Computed values

Formula	Symmetry	Theory	Result
Rb₂KBi₂Cl₉	P321	r²SCAN shifted to the HSE06 gap + SOC	ordinary refractive index at 589 nm 1.99; n (E ∥ c, λ = 589 nm) 2.00
C26H18N4	P-1	r²SCAN+rVV10 shifted to the HSE06 gap	refractive index at 589 nm for light polarized at 22° to a 1.63; refractive index at 589 nm at 51° to the c axis 2.42; refractive index at 589 nm at 40° to the c axis 3.33
Na₂TaNbSe₄	P6̄m2	r²SCAN shifted to the HSE06 gap	ordinary refractive index at 589 nm 4.35; n (E ∥ c, λ = 589 nm) 2.79
LiAu(IO₃)₄	P1̄	r²SCAN+rVV10 shifted to the HSE06 gap	refractive index at 589 nm for light polarized at 22° to a 2.06; n (E ∥ c, λ = 589 nm) 2.22; refractive index for 589 nm light polarised at an angle of 27° to the b-axis 2.32
Na2MgGeSe4	I-42m	r²SCAN shifted to the HSE06 gap	ordinary refractive index at 589 nm 2.43; n (E ∥ c, λ = 589 nm) 2.58
RbMg₄Bi₂As	P4/mmm	r²SCAN+rVV10 shifted to the HSE06 gap	ordinary refractive index at 589 nm 3.61; n (E ∥ c, λ = 589 nm) 3.55
C₁₂H₁₃N₃S	P1̄	r²SCAN+rVV10 shifted to the HSE06 gap	refractive index at 589 nm nearly normal to the ac plane 1.60; refractive index at 589 nm for light polarized at 5° to a 1.91; refractive index at 589 nm at 4° to the c axis 2.16
Na₂CeCoF₈	P2/m	r²SCAN+U shifted to the HSE06 gap	refractive index at 589 nm for light polarized at 42° to a 1.58; refractive index at 589 nm at 45° to the c axis 1.62; refractive index at 589 nm for light polarized along b 2.01
In6SnTe10	C2	r²SCAN+rVV10 shifted to the HSE06 gap	refractive index at 589 nm for light polarized at 40° to a 3.70; refractive index at 589 nm for light polarized along b 3.71; refractive index at 589 nm at 40° to the c axis 3.74
K₂AuH₅	I4mm	r²SCAN shifted to the HSE06 gap	ordinary refractive index at 589 nm 1.85; n (E ∥ c, λ = 589 nm) 2.09
Zn₂Si₂As₃P	C2	r²SCAN shifted to the HSE06 gap	refractive index at 589 nm for light polarized along b 3.57; refractive index at 589 nm at 7° to the c axis 3.58; refractive index at 589 nm nearly normal to the bc plane 3.63
Bi₂ScS₄Br	C2/m	r²SCAN shifted to the HSE06 gap + SOC	refractive index at 589 nm at 12° to the c axis 3.39; refractive index at 589 nm for light polarized at 38° to a 3.65; refractive index at 589 nm for light polarized along b 3.78
KRhF₅	Imma	r²SCAN shifted to the HSE06 gap	refractive index for 589 nm light polarised parallel to the a-axis 1.68; refractive index at 589 nm for light polarized along b 1.72; n (E ∥ c, λ = 589 nm) 1.73
Sr3Fe2O8	R-3m	r²SCAN+U shifted to the HSE06 gap	ordinary refractive index at 589 nm 2.13; n (E ∥ c, λ = 589 nm) 1.05
C14H18Cl2N6O6	P-1	r²SCAN+rVV10 shifted to the HSE06 gap	refractive index at 589 nm for light polarized at 52° to a 1.49; refractive index at 589 nm at 39° to the c axis 1.86; refractive index for 589 nm light polarised at an angle of 31° to the b-axis 1.86
K2SrCeF8	I-4m2	r²SCAN shifted to the HSE06 gap	ordinary refractive index at 589 nm 1.54; n (E ∥ c, λ = 589 nm) 1.55
Cs3CoO3	Cmcm	r²SCAN+U+rVV10 shifted to the HSE06 gap	refractive index for 589 nm light polarised parallel to the a-axis 1.93; refractive index at 589 nm for light polarized along b 1.87; n (E ∥ c, λ = 589 nm) 1.75
Sr₁₀N₅BrCl₄	R3̄m	r²SCAN shifted to the HSE06 gap	ordinary refractive index at 589 nm 2.16; n (E ∥ c, λ = 589 nm) 2.17
RbKCd₂P₂	P3̄m1	r²SCAN+rVV10 shifted to the HSE06 gap	ordinary refractive index at 589 nm 3.13; n (E ∥ c, λ = 589 nm) 2.43
Na₂NdBiS₄	P2/m	r²SCAN shifted to the HSE06 gap	refractive index at 589 nm nearly normal to the ab plane 2.59; refractive index at 589 nm for light polarized at 4° to a 2.81; refractive index at 589 nm for light polarized along b 2.85
C6H7O2P	Pna21	r²SCAN+rVV10 shifted to the HSE06 gap	refractive index for 589 nm light polarised parallel to the a-axis 1.66; refractive index at 589 nm for light polarized along b 1.82; n (E ∥ c, λ = 589 nm) 1.90
Na2Ru(NO)(NO2)4(OH)·2H2O	C2/m	r²SCAN shifted to the HSE06 gap	refractive index at 589 nm at 13° to the c axis 1.72; refractive index at 589 nm for light polarized along b 1.74; refractive index at 589 nm for light polarized at 44° to a 2.18
C30H26MnN4O4S2	P-1	r²SCAN+rVV10 shifted to the HSE06 gap	refractive index for 589 nm light polarised at an angle of 41° to the b-axis 1.73; refractive index at 589 nm for light polarized at 35° to a 1.90; refractive index at 589 nm at 43° to the c axis 2.17
C₃₄H₂₂N₂S₆	P1̄	r²SCAN+rVV10 shifted to the HSE06 gap	refractive index at 589 nm at 32° to the c axis 0.79; refractive index at 589 nm for light polarized at 53° to a 1.55; refractive index for 589 nm light polarised at an angle of 36° to the b-axis 2.50
CmOI	P4/nmm	r²SCAN+rVV10 shifted to the HSE06 gap	ordinary refractive index at 589 nm 2.30; n (E ∥ c, λ = 589 nm) 2.18
CsSn₂(AsO₄)₃	R3̄c	r²SCAN shifted to the HSE06 gap	ordinary refractive index at 589 nm 1.73; n (E ∥ c, λ = 589 nm) 1.76
TlMnPaO₆	P312	r²SCAN shifted to the HSE06 gap	ordinary refractive index at 589 nm 2.51; n (E ∥ c, λ = 589 nm) 2.47
C₁₅H₁₅F₃O	P2₁	r²SCAN+rVV10 shifted to the HSE06 gap	refractive index at 589 nm for light polarized at 18° to a 1.57; refractive index at 589 nm for light polarized along b 1.72; refractive index at 589 nm at 41° to the c axis 1.78
BaCu₂H₄	Cc	r²SCAN shifted to the HSE06 gap	index of refraction at 589 nm for light polarized perpendicular to the ab-plane 2.65; refractive index for 589 nm light polarised parallel to the a-axis 2.68; refractive index at 589 nm for light polarized along b 2.68
BaLaBi₂Se₆	P2₁/c	r²SCAN+rVV10 shifted to the HSE06 gap	refractive index at 589 nm for light polarized along b 3.64; refractive index at 589 nm at 22° to the c axis 4.47; refractive index at 589 nm for light polarized at 25° to a 5.04
MnIn₂GeO₆	R3	r²SCAN+U shifted to the HSE06 gap	ordinary refractive index at 589 nm 2.07; n (E ∥ c, λ = 589 nm) 2.02
Gd₆CrSi₂S₁₄	P1	r²SCAN shifted to the HSE06 gap	refractive index at 589 nm for light polarized at 57° to a 2.47; refractive index for 589 nm light polarised at an angle of 45° to the b-axis 2.58; refractive index at 589 nm at 28° to the c axis 2.66